First-principles data

At the DFT-r2SCAN level, tetragonal Sr2InGe2 (space group P4/mbm) shows a spectral extent of optical hyperbolicity of 0.00 eV and an average interband ε₂ between 800 and 2500 nm of 26.

At the DFT-r2SCAN level, orthorhombic SrAg4Ge2 (space group Cmmm) shows a spectral extent of optical hyperbolicity of 0.00 eV and an average interband ε₂ between 800 and 2500 nm of 23.

At the DFT-r2SCAN level, tetragonal ScNiZn5 (space group P4/mmm) shows a spectral extent of optical hyperbolicity of 0.00 eV and an average interband ε₂ between 800 and 2500 nm of 40.

According to DFT-r2SCAN, orthorhombic CaMgGa (space group Pmmn) has a spectral extent of optical hyperbolicity of 0.45 eV and an average interband ε₂ between 800 and 2500 nm of 25.

At the DFT-r2SCAN level, monoclinic Rb2K2Hg2O (space group C2/m) shows a spectral extent of optical hyperbolicity of 0.86 eV and an average interband ε₂ between 800 and 2500 nm of 7.7.

According to DFT-r2SCAN, orthorhombic CaSn2 (space group Cmmm) has a spectral extent of optical hyperbolicity of 0.00 eV and an average interband ε₂ between 800 and 2500 nm of 59.

At the DFT-r2SCAN level, orthorhombic ZrTi2Si (space group Cmcm) shows a spectral extent of optical hyperbolicity of 0.00 eV and an average interband ε₂ between 800 and 2500 nm of 32.

According to DFT-r2SCAN, hexagonal BaAuGe (space group P6_3/mmc) has a spectral extent of optical hyperbolicity of 0.35 eV and an average interband ε₂ between 800 and 2500 nm of 12.

According to DFT-r2SCAN, RhInGa3 (space group P1) has a spectral extent of optical hyperbolicity of 0.00 eV and an average interband ε₂ between 800 and 2500 nm of 44.

According to DFT-r2SCAN, Y2CuGe3 (space group Pmm2) has a spectral extent of optical hyperbolicity of 0.00 eV and an average interband ε₂ between 800 and 2500 nm of 25.

At the DFT-r2SCAN level, orthorhombic ordered AuIn1.5Ga4.5 (space group Immm) shows a spectral extent of optical hyperbolicity of 0.00 eV and an average interband ε₂ between 800 and 2500 nm of 99.

At the DFT-r2SCAN level, LaSc4Ga5 (space group P4/mmm) shows a spectral extent of optical hyperbolicity of 0.05 eV and an average interband ε₂ between 800 and 2500 nm of 42.

According to DFT-r2SCAN, tetragonal MgInSn6 (space group P4/mmm) has a spectral extent of optical hyperbolicity of 0.00 eV and an average interband ε₂ between 800 and 2500 nm of 91.

According to DFT-r2SCAN, orthorhombic CaCu5Ga2 (space group Immm) has a spectral extent of optical hyperbolicity of 0.00 eV and an average interband ε₂ between 800 and 2500 nm of 44.

According to DFT-r2SCAN, CaScAu4Ga2 (space group R-3m) has a spectral extent of optical hyperbolicity of 0.00 eV and an average interband ε₂ between 800 and 2500 nm of 48.

At the DFT-r2SCAN level, CaCoIr (space group Imma) shows a spectral extent of optical hyperbolicity of 0.00 eV and an average interband ε₂ between 800 and 2500 nm of 29.

According to DFT-r2SCAN, tetragonal BaPdZn6 (space group P4/mmm) has a spectral extent of optical hyperbolicity of 0.00 eV and an average interband ε₂ between 800 and 2500 nm of 47.

According to DFT-r2SCAN, Ca3PdZn8 (space group R-3m) has a spectral extent of optical hyperbolicity of 0.00 eV and an average interband ε₂ between 800 and 2500 nm of 48.

At the DFT-r2SCAN level, orthorhombic YbAu (space group Pnma) shows a spectral extent of optical hyperbolicity of 0.00 eV and an average interband ε₂ between 800 and 2500 nm of 48.

At the DFT-r2SCAN level, Ca2Pt3Ga5 (space group Ibam) shows a spectral extent of optical hyperbolicity of 0.00 eV and an average interband ε₂ between 800 and 2500 nm of 39.

According to r²SCAN+rVV10, orthorhombic CdPaI2F6 (space group Cmmm) has a spectral extent of optical hyperbolicity of 2.75 eV and an average interband ε₂ between 800 and 2500 nm of 0.05.

At the DFT-r2SCAN level, zeta-V4C3 shows a spectral extent of optical hyperbolicity of 0.00 eV and an average interband ε₂ between 800 and 2500 nm of 48.

At the DFT-r2SCAN level, monoclinic La3IrC4 (space group C2/m) shows a spectral extent of optical hyperbolicity of 0.00 eV and an average interband ε₂ between 800 and 2500 nm of 35.

According to DFT-r2SCAN, ScNi4P2 (space group P42/mnm) has a spectral extent of optical hyperbolicity of 0.00 eV and an average interband ε₂ between 800 and 2500 nm of 43.